Calculations on La2GeBrCl in P3m1, #156 with HSE06 yield a calculated minimum direct band gap of 0.88 eV and a calculated Eg (with SOC) of 0.67 eV.

With r2SCAN+D3(BJ), we obtain for C6H2Cl2O4 in P21/c (at 6 GPa) a harmonic mean of the directional hole effective masses of 2.077 m₀.

Calculations on K2BaZn2Se4 in C2/m, #12 with r2SCAN+rVV10 shifted to the HSE06 gap yield a calculated absorption onset energy minus bandgap of 0.31 eV, a threshold energy for direct absorption of 10 per micrometer of 3.77 eV, a direct absorption coefficient at 589 nm of 0.00 per μm and a photovoltaic efficiency limit of a 0.5 μm film from direct optical transitions of 6.4 %.

Calculations on amorphous In16Zn14.7Sn10.2O59.1 with r2SCAN+rVV10 (remark: a learned potential made the glass) yield a Cahill-Watson-Pohl minimum thermal conductivity at room temperature of 0.91 W/(m K), a Cahill minimum lattice thermal conductivity κ_min at high temperature of 1.0 W/(m K), a speed of sound (longitudinal) of 5.06 km/s and a transverse acoustic velocity of 2.44 km/s.